Simulation summary

1. tetragonal CuInMg2Se4 [I-42m]: PET-OMAD-S (machine-learned potential) cell volume 401.4 Å³, number of formula units Z 2
2. cubic Pt8Si8Ti7Zn [F-43m]: r²SCAN unit-cell volume 1618 Å³, number of atoms in the cell 96
3. trigonal K3NaNp2O9 [P-3m1]: r²SCAN cell volume (Z = 1) 232.8 Å³
4. orthorhombic CoHfSi2 [Pmmm]: GGA-PBEsol cell volume V 54.54 Å³, number of formula units Z 1
5. 2H-SnS2 [P-3m1]: MACE-MPA-0+D3(BJ) (machine-learned potential) conventional cell volume 66.59 Å³, number of atoms in the cell 3
6. Li8GeO6 [P63cm]: rigid-ion Morse (force field) unit cell volume (Z = 2) 287.5 Å³
7. tetragonal SSeSi2Zr2 [P4mm]: r²SCAN unit-cell volume (6 atoms) 107.6 Å³
8. NdPdCd2 [Cmcm]: GGA-PBE cell volume (16 atoms) 369.1 Å³
9. V2PtSi2 [Immm]: HISS unit cell volume (Z = 2) 136.3 Å³
10. MgCr2S4 [Fd-3m]: GGA-PBEsol unit cell volume (Z = 8) 1022 Å³, volume per atom 18.24 Å³
11. rhombohedral Ag3AlCd2Ho2 [R-3m]: r²SCAN unit cell volume (hexagonal axes, Z = 3) 487.9 Å³
12. tetragonal CrGa3Zr4 [I4/mcm]: GGA-PBE unit cell volume 601.6 Å³, number of atoms in the cell 32
13. orthorhombic O4SiTi [Cmmm]: GGA-PBEsol unit-cell volume (Z = 2) 110.2 Å³, volume per atom 9.185 Å³
14. orthorhombic AgAsMgO4 [Cmcm]: GGA-PBEsol conventional cell volume 334.9 Å³, number of atoms in the cell 28
15. orthorhombic La2MgO4 [Cmce]: HSE unit cell volume 383.3 Å³, number of atoms in the cell 28
16. orthorhombic ordered Ge0.25Si0.75O2 [Cmmm]: PET-OMAD-S (machine-learned potential) conventional cell volume 197.7 Å³, number of atoms in the cell 24
17. orthorhombic AgBa3Hg9Ni [Pmm2]: GGA-PBE conventional cell volume (Z = 2) 800.0 Å³, volume per atom 28.57 Å³
18. orthorhombic CaNiO4V [Pmmn]: PBE+U cell volume 342.4 Å³, number of formula units Z 4, volume per atom 12.23 Å³
19. tetragonal Ir2Si2Y [P4/nmm]: r²SCAN unit-cell volume 165.7 Å³, number of atoms in the cell 10
20. trigonal F6HfIn2 [P-3m1]: r²SCAN volume of the unit cell (9 atoms) 190.1 Å³
21. orthorhombic CuS8 [P21212]: GGA-PBE conventional cell volume 544.3 Å³, number of atoms in the cell 18
22. body-centered cubic Ti: optB88-vdW volume of the conventional unit cell (2 atoms) 34.02 Å³
23. face-centered cubic Tl: DFT-LDA cell volume (4 atoms) 109.9 Å³, volume per atom 27.49 Å³
24. L21 Au2InZr: r²SCAN cell volume 310.3 Å³, number of formula units Z 4